At the r2SCAN+D4 level, AuTeCl7 in P-1, No. 2 shows a magnetic moment of 0.00 μB/formula unit.
According to HSE, AgCuZnSiS4 in P21/c, No. 14 has a magnetic moment of 0.00 μB/formula unit.
At the r²SCAN level, TiVO3 in R3c, No. 161 shows a magnetic moment of 0.00 μB/formula unit.
According to r²SCAN, BaMn2O6 in P4/mmm, No. 123 has a magnetic moment of 0.00 μB/formula unit.
At the HSE level, ErPS4 in I41/amd (remark: another spin order may be lower) shows a magnetic moment of 3.0 μB/formula unit.
At the r2SCAN+rVV10 level, Cr2GaC (chromium gallium carbide) in P63/mmc, No. 194 (remark: in its own antiferromagnetic order) shows a magnetic moment of 0.00 μB/formula unit.
According to r²SCAN, KHClF in Ima2 has a magnetic moment of 0.00 μB/formula unit.
At the GGA-PBE level, YCl (yttrium monochloride) in R-3m, No. 166 shows a magnetic moment of 0.8 μB/formula unit.